{"formula": "AuLa₄LiO₈", "sg": "Cmmm", "xc": "DFT-r2SCAN", "Bader partial charge averaged over Li sites [e]": 0.91, "Bader partial charge averaged over La sites [e]": 2.11, "Bader partial charge averaged over Au sites [e]": 0.98, "Bader partial charge averaged over O sites [e]": -1.29}